Simulation summary

GGA-PBEsol predicts that NiRh₄Zn [C2/m] has a unit-cell volume of 155.6 Å³ and a number of formula units Z of 2. GGA-PBEsol predicts that As₂HfMg [R3m] has a unit-cell volume (hexagonal axes, 12 atoms) of 244.5 Å³. PET-OMAD-S (machine-learned potential) gives IrSi₂ [Fm3̄m] a unit-cell volume of 182.5 Å³ and a number of atoms in the cell of 12. r2SCAN+rVV10 gives AsHg₂K₁₂Te₅ [R3̄m] a unit-cell volume (hexagonal axes) of 4836 Å³ and a number of formula units Z of 6.